Computed values

When CoFeTiLu in F-43m is calculated with r²SCAN, the unit cell volume (16 atoms) is 242.7 Å³.
When CuGa2O4 (copper(II) gallate) in I41/amd is calculated with r2SCAN+U, the unit cell volume is 285.9 Å³ and the number of formula units Z is 4.
When MgLi2Sr2O2Se2 in I4/mmm is calculated with r²SCAN, the unit cell volume is 313.7 Å³ and the number of atoms in the cell is 18.
We ran GGA-PBE on MgO in F-43m and found that its unit cell volume (Z = 4) is 101.0 Å³.
We ran GGA-PBEsol on Rh2Ti in P63/mmc and found that its unit cell volume (6 atoms) is 84.01 Å³ and its volume per atom is 14.00 Å³.
We ran r²SCAN on ZrW2HfSi4 in Pm and found that its unit cell volume (16 atoms) is 250.6 Å³.
When Ga15Cu32MnSc16 in Im-3m is calculated with r²SCAN, the unit cell volume (128 atoms) is 1850 Å³.
We ran r²SCAN on TaZrScKN4 in R3m and found that its unit cell volume (hexagonal axes, 24 atoms) is 308.2 Å³.
We ran GGA-PBE on NbBiBa2O6 in P4/mmm and found that its unit cell volume is 162.4 Å³ and its number of atoms in the cell is 10.
When La2SiO4 in P-1 is calculated with r²SCAN, the unit cell volume (56 atoms) is 916.2 Å³.
When TaBiBa2O6 in Pmm2 is calculated with r²SCAN, the unit cell volume (10 atoms) is 176.7 Å³.
We ran GGA-PBE on V5Ti3C4 in P3m1 and found that its unit cell volume is 139.7 Å³ and its number of atoms in the cell is 12.
When AgInTe2 in I-42d is calculated with HSE, the unit cell volume (16 atoms) is 547.2 Å³ and the volume per atom is 34.20 Å³.
We ran Stillinger-Weber (force field) on Cd7S4Te2Se in Imm2 and found that its unit cell volume (28 atoms) is 773.2 Å³.
We ran GGA-PBEsol on Li2TiO3 in Immm and found that its unit cell volume (12 atoms) is 101.9 Å³.
We ran GGA-PBE on NbTaC2 in P-6m2 and found that its unit cell volume is 46.52 Å³ and its number of formula units Z is 1.